formula; symmetry; system; theory; result; measured
MgCoB4; Cmmm; -; a learned potential, harmonic, at constant volume, without any electrons' part, on a structure that the potential relaxed and DFT didn't; harmonic heat capacity at 298 K by a learned potential 94.2 J/(mol K); -
MgB2; Cmmm; -; r2SCAN with the coupling to phonons; r2SCAN Sommerfeld coefficient 2.07 mJ/(mol K²); MgB2 (P6/mmm): Sommerfeld coefficient 2.7 mJ/(mol K²) (normal state, from fields up to 16 T, specific heat)
Pd₃Zn; Pmmm; on the lattice of Rh3Zn; PBEsol+DMFT; Sommerfeld constant 3.744 mJ/(mol K²); -
Mg₂Pd₆P; Immm; -; DFT (r2SCAN); "energy above the hull (EAH) 23 meV atom⁻¹; cohesive energy (E_coh) 4.10 eV/atom; total density of states (TDOS) at EF 0.44 per eV per atom; bare electronic specific heat coefficient γ 9.36 mJ/(mol K²); density 8.30 g/cm3"; -